DFT results

Compound, Space group, Theory, Result
FePt2Ge, Fm-3m, PBEsol+DMFT, largest long-lived d-shell local moment in the paramagnetic state 2.726 μ_B; highest instantaneous on-site magnetic moment of the d electrons 2.867 μ_B
Cr2Cu5Ga3, P4/nmm, r2SCAN, ΔEf -0.07 eV per atom